## rutile SnO2 in P42/mnm, Sn vacancy, in the growth that favours it most
r²SCAN with HSE06 band edges results
formation energy in the +3 charge state with the Fermi level at the valence band maximum: 6.14 eV
formation energy in the 0 charge state with the Fermi level at the valence band maximum: 9.03 eV
formation energy in the -1 charge state with the Fermi level at the valence band maximum: 11.41 eV
formation energy in the -3 charge state with the Fermi level at the valence band maximum: 15.10 eV

## In7GaO12 in C2/c, Mg on In's site, site 4a at 0 0 0, in the growth that favours it most
r²SCAN with HSE06 band edges results
remark: further charges may be stable
formation energy in the +1 charge state with the Fermi level at the valence band maximum: 2.31 eV
formation energy in the 0 charge state with the Fermi level at the valence band maximum: 2.23 eV
formation energy in the -1 charge state with the Fermi level at the valence band maximum: 3.06 eV

## tetragonal Cd$_{3}$BeS$_{4}$ in I$\bar{4}$2m, Al atom occupying a Be lattice site, under the most favorable growth conditions for the defect
r²SCAN with HSE06 band edges results
formation energy in the +1 charge state with the Fermi level at the valence band maximum: -2.18 eV
formation energy in the 0 charge state with the Fermi level at the valence band maximum: 0.49 eV

## tetragonal MgHgCd$_{2}$S$_{4}$ in I$\bar{4}$2m, interstitial H, under the most favorable growth conditions for the defect
r²SCAN+rVV10 with HSE06 band edges results
remark: further charges may be stable
formation energy in the +1 charge state with the Fermi level at the valence band maximum: -0.16 eV
formation energy in the -1 charge state with the Fermi level at the valence band maximum: 4.12 eV

## monoclinic Sr$_{2}$GeO$_{4}$ in P2$_{1}$/c, vanadium atom occupying a Ge lattice site, under the most favorable growth conditions for the defect
r²SCAN with HSE06 band edges results
formation energy in the +1 charge state with the Fermi level at the valence band maximum: -3.56 eV
formation energy in the 0 charge state with the Fermi level at the valence band maximum: 0.39 eV
formation energy in the -1 charge state with the Fermi level at the valence band maximum: 5.22 eV

## tetragonal AgCuCdGeSe$_{4}$ in I$\bar{4}$, missing Se atom, under the most favorable growth conditions for the defect
r²SCAN+rVV10 with HSE06 band edges results
remark: further charges may be stable
formation energy in the 0 charge state with the Fermi level at the valence band maximum: 1.43 eV
formation energy in the -1 charge state with the Fermi level at the valence band maximum: 2.49 eV
formation energy in the -2 charge state with the Fermi level at the valence band maximum: 3.78 eV

## stannite Ag$_{2}$ZnSnS$_{4}$, interstitial H, under the most favorable growth conditions for the defect
r²SCAN with HSE06 band edges results
formation energy in the +1 charge state with the Fermi level at the valence band maximum: 0.40 eV
formation energy in the -1 charge state with the Fermi level at the valence band maximum: 2.59 eV

## Mg2GeO4 in Fd-3m, Li on Mg's site, in the growth that favours it most
r²SCAN with HSE06 band edges results
remark: further charges may be stable
formation energy in the 0 charge state with the Fermi level at the valence band maximum: 1.69 eV
formation energy in the -1 charge state with the Fermi level at the valence band maximum: 3.33 eV

## ullmannite-type IrSbSe in P2$_{1}$3, O atom occupying a Se lattice site, under the most favorable growth conditions for the defect
r²SCAN with HSE06 band edges results
formation energy in the 0 charge state with the Fermi level at the valence band maximum: 1.59 eV

## α-CaSiN$_{2}$, missing Si atom, 8c position, (x, y, z) = (0.18, 0.23, 0.44), growth chemical potentials minimizing the defect's E$_{form}$
r²SCAN with HSE06 band edges results
formation energy in the +4 charge state with the Fermi level at the valence band maximum: 0.60 eV
formation energy in the +3 charge state with the Fermi level at the valence band maximum: 2.07 eV
formation energy in the +1 charge state with the Fermi level at the valence band maximum: 6.25 eV
formation energy in the 0 charge state with the Fermi level at the valence band maximum: 7.50 eV
formation energy in the -1 charge state with the Fermi level at the valence band maximum: 9.43 eV
formation energy in the -2 charge state with the Fermi level at the valence band maximum: 10.99 eV

## orthorhombic InAlN$_{2}$ in Pna2$_{1}$, missing Al atom, chemical potential limit: equilibrium with host decomposition phases
r²SCAN with HSE06 band edges results
remark: further charges may be stable
formation energy in the -3 charge state with the Fermi level at the valence band maximum: 13.63 eV

## cubic SnTe$_{3}$O$_{8}$ in Ia$\bar{3}$, Cl atom occupying an O lattice site, Wyckoff site 48e at 0.07, 0.14, 0.6, growth conditions giving the lowest defect formation energy
r²SCAN with HSE06 band edges results
formation energy in the +1 charge state with the Fermi level at the valence band maximum: -1.00 eV
formation energy in the 0 charge state with the Fermi level at the valence band maximum: 2.34 eV
formation energy in the -1 charge state with the Fermi level at the valence band maximum: 5.43 eV

## cubic Cu$_{6}$SnWSe$_{8}$ in F$\bar{4}$3m, antisite Sn on the W sublattice, under the most favorable growth conditions for the defect
r²SCAN with HSE06 band edges results
remark: further charges may be stable
formation energy in the -2 charge state with the Fermi level at the valence band maximum: 3.77 eV

## rhombohedral BiScTe$_{3}$ in R3m, Pb atom occupying a Bi lattice site, under the most favorable growth conditions for the defect
r²SCAN+rVV10 with HSE06 band edges results
formation energy in the 0 charge state with the Fermi level at the valence band maximum: 0.21 eV
formation energy in the -1 charge state with the Fermi level at the valence band maximum: 0.21 eV

## brownmillerite Ca$_{2}$Al$_{2}$O$_{5}$, antisite Al on the Ca sublattice, under the most favorable growth conditions for the defect
r²SCAN with HSE06 band edges results
formation energy in the +1 charge state with the Fermi level at the valence band maximum: -1.58 eV
formation energy in the -1 charge state with the Fermi level at the valence band maximum: 7.95 eV

## AgIn3P2Te2 in P-4m2, Ni on In's site, site 1d at 0 0 0.5, in the growth that favours it most
r²SCAN+rVV10 with HSE06 band edges results
remark: further charges may be stable
formation energy in the -2 charge state with the Fermi level at the valence band maximum: 2.86 eV
formation energy in the -3 charge state with the Fermi level at the valence band maximum: 4.16 eV

## triclinic Sr$_{4}$Hf$_{3}$SnO$_{12}$ in P$\bar{1}$, Li atom occupying a Sr lattice site, 2i site, fractional coordinates 0.01, 0.52, 0.25, growth regime where this defect forms most readily
r²SCAN with HSE06 band edges results
formation energy in the +1 charge state with the Fermi level at the valence band maximum: 1.85 eV
formation energy in the 0 charge state with the Fermi level at the valence band maximum: 2.26 eV
formation energy in the -1 charge state with the Fermi level at the valence band maximum: 3.21 eV

## alpha-Ga$_{4}$GeO$_{8}$, antisite Ge on the Ga sublattice, 4i site, fractional coordinates 0.46, 0, 0.28, growth regime where this defect forms most readily
r²SCAN with HSE06 band edges results
formation energy in the +1 charge state with the Fermi level at the valence band maximum: -2.88 eV
formation energy in the -1 charge state with the Fermi level at the valence band maximum: 4.76 eV

## CdSiSb2 in I-42d, Sb vacancy, in the growth that favours it most
r²SCAN+rVV10 with HSE06 band edges results
remark: further charges may be stable
formation energy in the 0 charge state with the Fermi level at the valence band maximum: 1.88 eV
formation energy in the -1 charge state with the Fermi level at the valence band maximum: 1.90 eV
formation energy in the -2 charge state with the Fermi level at the valence band maximum: 2.72 eV
formation energy in the -3 charge state with the Fermi level at the valence band maximum: 3.84 eV

## monoclinic ScVO$_{2}$(SeO$_{3}$)$_{2}$ in P2$_{1}$/c, native Sc interstitial, under the most favorable growth conditions for the defect
r²SCAN with HSE06 band edges results
remark: further charges may be stable
formation energy in the +3 charge state with the Fermi level at the valence band maximum: -2.24 eV
formation energy in the +2 charge state with the Fermi level at the valence band maximum: -0.09 eV
formation energy in the +1 charge state with the Fermi level at the valence band maximum: 1.79 eV
formation energy in the 0 charge state with the Fermi level at the valence band maximum: 4.16 eV

## tetragonal ErPO$_{4}$, S atom occupying an O lattice site, under the most favorable growth conditions for the defect
r²SCAN with HSE06 band edges results
remark: further charges may be stable
formation energy in the -2 charge state with the Fermi level at the valence band maximum: 14.59 eV

## NaAgZnF4 in Imma, Zn on Na's site, in the growth that favours it most
r²SCAN with HSE06 band edges results
remark: further charges may be stable
formation energy in the -1 charge state with the Fermi level at the valence band maximum: 5.88 eV

## orthorhombic Ca$_{3}$AsN in Pnma, C atom occupying a N lattice site, under the most favorable growth conditions for the defect
r²SCAN with HSE06 band edges results
formation energy in the +1 charge state with the Fermi level at the valence band maximum: 1.42 eV
formation energy in the 0 charge state with the Fermi level at the valence band maximum: 1.70 eV
formation energy in the -1 charge state with the Fermi level at the valence band maximum: 2.60 eV

## monoclinic AgInSeS in Cc, missing In atom, under the most favorable growth conditions for the defect
r²SCAN+rVV10 with HSE06 band edges results
remark: further charges may be stable
formation energy in the +3 charge state with the Fermi level at the valence band maximum: 2.33 eV
formation energy in the +2 charge state with the Fermi level at the valence band maximum: 2.18 eV
formation energy in the +1 charge state with the Fermi level at the valence band maximum: 2.29 eV
formation energy in the 0 charge state with the Fermi level at the valence band maximum: 2.46 eV
formation energy in the -1 charge state with the Fermi level at the valence band maximum: 3.06 eV
formation energy in the -2 charge state with the Fermi level at the valence band maximum: 3.90 eV

## Ba2BN2F in Pnma, Si on B's site, in the growth that favours it most
r²SCAN with HSE06 band edges results
formation energy in the 0 charge state with the Fermi level at the valence band maximum: 2.58 eV
formation energy in the -1 charge state with the Fermi level at the valence band maximum: 4.54 eV
formation energy in the -2 charge state with the Fermi level at the valence band maximum: 8.06 eV
formation energy in the -3 charge state with the Fermi level at the valence band maximum: 11.84 eV

## Ge(SeO3)2 in Pa-3, interstitial H, in the growth that favours it most
r²SCAN with HSE06 band edges results
formation energy in the +1 charge state with the Fermi level at the valence band maximum: -1.72 eV
formation energy in the 0 charge state with the Fermi level at the valence band maximum: 1.65 eV
formation energy in the -1 charge state with the Fermi level at the valence band maximum: 5.61 eV

## rhombohedral Mg$_{4}$HgS$_{5}$ in R3m, Nd atom occupying a Hg lattice site, under the most favorable growth conditions for the defect
r²SCAN with HSE06 band edges results
remark: further charges may be stable
formation energy in the +1 charge state with the Fermi level at the valence band maximum: 0.08 eV
formation energy in the -1 charge state with the Fermi level at the valence band maximum: 4.33 eV

## orthorhombic Mg$_{2}$Al$_{4}$Si$_{5}$O$_{18}$ in Cccm, antisite Mg on the Al sublattice, Wyckoff 8k, (x, y, z) = (0.25, 0.25, 0.25), lowest defect E$_{f}$ over the allowed chemical potential range
r²SCAN with HSE06 band edges results
remark: further charges may be stable
formation energy in the 0 charge state with the Fermi level at the valence band maximum: 1.68 eV
formation energy in the -1 charge state with the Fermi level at the valence band maximum: 3.80 eV

## CaGe2O5 in Pbam, interstitial H, in the growth that favours it most
r²SCAN with HSE06 band edges results
formation energy in the +1 charge state with the Fermi level at the valence band maximum: -1.95 eV
formation energy in the -1 charge state with the Fermi level at the valence band maximum: 6.07 eV

## orthorhombic GaTeCl in Pnnm, N atom occupying a Te lattice site, under the most favorable growth conditions for the defect
r²SCAN+rVV10 with HSE06 band edges results
remark: further charges may be stable
formation energy in the 0 charge state with the Fermi level at the valence band maximum: 2.48 eV
formation energy in the -1 charge state with the Fermi level at the valence band maximum: 3.31 eV

## orthorhombic SrSnO$_{3}$ in Imma, Cl atom occupying an O lattice site, 8g site at (0.25, 0.04, 0.25), under growth conditions most favorable to the defect
r²SCAN with HSE06 band edges results
remark: further charges may be stable; The perfect crystal gains by a distortion that a defect or a carrier set off in another calculation, so it is probably unstable at 0 K, and these numbers are for the undistorted form
formation energy in the 0 charge state with the Fermi level at the valence band maximum: 3.32 eV

## wurtzite GaN, antisite N on the Ga sublattice, under the most favorable growth conditions for the defect
r²SCAN with HSE06 band edges results
formation energy in the +2 charge state with the Fermi level at the valence band maximum: 6.52 eV
formation energy in the +1 charge state with the Fermi level at the valence band maximum: 7.26 eV
formation energy in the 0 charge state with the Fermi level at the valence band maximum: 9.21 eV